## iron(II) molybdate in I41md, No. 109
DFT-HSE06 results
E_f: -1.8 eV atom⁻¹
experimental value: FeMoO4 (phase not stated): formation enthalpy = -1075 kJ/mol (298 K)

## Ir4FeY2B4 in Fmmm, No. 69
DFT-r2SCAN results
Fermi-level DOS including spin-orbit effects: 0.17 per eV per atom
E_coh with spin-orbit coupling: 6.43 eV atom⁻¹

## Al5RhTi2 in C2/m, No. 12
DFT-PBEsol results
elastic Debye temperature θ_D: 485.6 K

## Bi2Mo3O12 in P21/c, C on O's site, site 4e at 0.38 0.21 0.43
DFT-HSE06 results
(4+/3+) level relative to the valence band maximum: 2.34 eV
(4+/3+) level's depth below the conduction band minimum: 1.34 eV
(0/2−) level relative to the valence band maximum: 2.69 eV
(0/2−) level's depth below the conduction band minimum: 1.00 eV

## La8Ir4Pt in C2/m
DFT-r2SCAN results
E_coh with spin-orbit coupling: 5.49 eV atom⁻¹

## YLiCl4 in C2/m, No. 12, under uniaxial strain of +2% in the [010] direction
HSE06+D3 results
volume: 26 Å³ per atom

## CuInCa2P2 in P-6m2, No. 187
vdW-DF2 results
remark: doubtful: it relaxed to a cell whose proportions differ from the given one's by over 8%
minimum optical phonon frequency ω_min at the Γ point (imaginary modes negative): -135.6 cm^-1

## cubic SrF2(110)/tetragonal Ba2ZrO4(001) heterojunction, coincidence cell 2
r2SCAN+rVV10 with HSE06 band edges results
valence band offset of SrF2 with respect to Ba2ZrO4: -3.47 eV
conduction band offset of SrF2 with respect to Ba2ZrO4: 0.987 eV